BeGa<sub>2</sub>SiAs<sub>4</sub> (#82) / r²SCAN / density: 4.77 g/cm³ / energy above competing phases: 4 meV/atom / cohesive energy: 3.57 eV/atom
melt-quenched amorphous Si<sub>0.63</sub>Y<sub>0.25</sub>Ta<sub>0.12</sub>O<sub>x</sub> / a learned potential / density: 3.610 g/cm³ / number density: 68.98 atoms/nm³ / mean coordination of the cations: 4.758
Ba<sub>2</sub>Zn<sub>2</sub>As<sub>2</sub>O (#139) / PBEsol / density: 5.984 g/cm³ / mean distance to the nearest neighbour: 2.471 Å / lattice constant a: 4.405 Å / lattice constant c: 16.34 Å / mean distance from the Zn site to its 2 nearest neighbours: 2.203 Å
GaVO<sub>4</sub> (#13) / r²SCAN / density: 5.31 g/cm³ / energy above competing phases: 40 meV/atom / cohesive energy: 5.44 eV/atom
Ti<sub>4</sub>V (#87) / r²SCAN / density: 4.877 g/cm³ / mean distance to the nearest neighbour: 2.648 Å / lattice constant a: 7.188 Å / lattice constant c: 3.194 Å / mean distance from V to its 8 nearest neighbours: 2.648 Å
melt-quenched amorphous Sc<sub>0.5</sub>Ta<sub>0.5</sub>O<sub>x</sub> / r2SCAN+rVV10 (remark: a learned potential made the glass) / density: 6.59 g/cm³
Ti<sub>5</sub>Ge (#65) / r²SCAN / density: 5.11 g/cm³ / energy above competing phases: 56 meV/atom / cohesive energy: 4.83 eV/atom / states at Fermi level: 1.15 per eV per atom
LiAgHgSiSe<sub>3</sub>Te (#1) / r²SCAN / density: 5.584 g/cm³ / mean distance to the nearest neighbour: 2.442 Å / lattice constant a: 5.925 Å / lattice constant b: 5.928 Å / lattice constant c: 7.265 Å / mean distance from Ag to its 4 nearest neighbours: 2.679 Å
Lu<sub>2</sub>V<sub>2</sub>O<sub>7</sub> (#2) / r2SCAN+U / density: 6.10 g/cm³ / energy above competing phases: 58 meV/atom
Ba<sub>2</sub>CdTe<sub>3</sub> (#62) / r2SCAN+rVV10 / density: 5.70 g/cm³ / energy above competing phases: -7 meV/atom / cohesive energy: 3.80 eV/atom
Ce<sub>5</sub>Zr<sub>3</sub>O<sub>16</sub> (#21) / r²SCAN / density: 6.67 g/cm³ / energy above competing phases: 42 meV/atom / cohesive energy: 7.12 eV/atom
YS2 (P21/c) / r2SCAN+rVV10 / density: 4.24 g/cm³ / cohesive energy: 5.54 eV/atom; vs measured: YS2 (phase not stated): density 4.35 g/cm³ (x-ray)
FeGeAsO (#26) / r²SCAN (remark: elastically unstable) / density: 5.10 g/cm³
Sc3AlN4 (Pmn21) / r²SCAN / density: 4.10 g/cm³ / energy above competing phases: 49 meV/atom / cohesive energy: 6.35 eV/atom
CuPbSeF (#129) / PBEsol / density: 8.579 g/cm³ / mean distance to the nearest neighbour: 2.508 Å / lattice constant a: 3.997 Å / lattice constant c: 8.933 Å / mean distance from the Cu site to its 8 nearest neighbours: 2.663 Å
W3B5 (R32) / r²SCAN / density: 13.51 g/cm³ / cohesive energy: 7.13 eV/atom / states at Fermi level: 0.258 per eV per atom
TaPt (Pmma) / r²SCAN / density: 19.23 g/cm³ / mean distance to the nearest neighbour: 2.789 Å / lattice constant a: 4.649 Å / lattice constant b: 2.789 Å / lattice constant c: 5.009 Å / mean distance from the Ta site to its 12 nearest neighbours: 2.846 Å
ZnCd4SSeTe3 (Cm) / r²SCAN / density: 5.542 g/cm³ / mean distance to the nearest neighbour: 2.613 Å / lattice constant a: 14.69 Å / lattice constant b: 4.391 Å / lattice constant c: 10.82 Å / β of the conventional cell: 120.0 °
MgBeP<sub>4</sub>O<sub>12</sub> (#20) / r²SCAN / density: 2.51 g/cm³ / energy above competing phases: 40 meV/atom / cohesive energy: 5.46 eV/atom
Ni<sub>2</sub>MoO<sub>5</sub> (#141) / r²SCAN / density: 4.88 g/cm³ / energy above competing phases: 124 meV/atom / cohesive energy: 5.19 eV/atom
ZrWTe4 (P-6m2) / r2SCAN+rVV10 / density: 7.70 g/cm³ / energy above competing phases: 138 meV/atom / cohesive energy: 4.51 eV/atom / states at Fermi level: 0.24 per eV per atom
Cu<sub>2</sub>GaBO<sub>4</sub> (#82) / r²SCAN / density: 5.784 g/cm³ / mean distance to the nearest neighbour: 1.684 Å / lattice constant a: 4.453 Å / lattice constant c: 7.863 Å / mean distance from Cu to its 4 nearest neighbours: 2.101 Å
AgCdAlTe<sub>3</sub> (#122) / r²SCAN / density: 5.42 g/cm³ / energy above competing phases: 7 meV/atom / cohesive energy: 2.86 eV/atom
Ba<sub>2</sub>Zn<sub>5</sub>Ga<sub>3</sub> (#38) / r²SCAN / density: 6.15 g/cm³ / energy above competing phases: 34 meV/atom / cohesive energy: 2.34 eV/atom / states at Fermi level: 0.38 per eV per atom